{"formula": "RbAu", "sg": "Fm-3m", "xc": "r2SCANh", "magnetic moment [μB/formula unit]": 0.00}